DFT results

Sn<sub>4</sub>SO<sub>7</sub> (space group R3, #146); HSE06; computed direct band gap: 1.705 eV
KAgMgS<sub>2</sub> (space group P2/c, #13); HSE06; computed direct band gap: 3.242 eV
GeSbGaTe4, sheet; HSE06; computed direct band gap: 0.791 eV
RbKSrCr<sub>2</sub>O<sub>8</sub> (space group R3m, #160), +1.5% biaxial strain in the (0001) plane; r²SCAN; computed direct band gap: 3.336 eV
Rb2La2SSe3 (space group P3m1); DD-r²SCANH; computed direct band gap: 4.183 eV
GaAlSeS (space group P3m1, #156), -2% biaxial strain in the (0001) plane; HSE06+D3(BJ); computed direct band gap: 3.247 eV
AgCuGa<sub>2</sub>Se<sub>4</sub> (space group I-42m, #121), on the lattice of AgCuAl2Se4; HSE06; computed direct band gap: 0.903 eV
Ga<sub>4</sub>Al<sub>3</sub>P<sub>6</sub>As (space group R3m, #160); r²SCAN; computed direct band gap: 1.998 eV
α-rubidium azide; MGGAC; computed direct band gap: 5.139 eV
Sr<sub>2</sub>CaBi<sub>2</sub> (space group Cmc2<sub>1</sub>, #36); PBEsol; computed direct band gap: 0.293 eV
CdI2-type silicon disulfide, +2.25% uniaxial strain along [11-20]; N12; computed direct band gap: 2.089 eV
Ag<sub>2</sub>CdGeSe<sub>2</sub>Te<sub>2</sub> (space group C2, #5), -1% uniaxial strain along [010]; M06-SX; computed direct band gap: 0.849 eV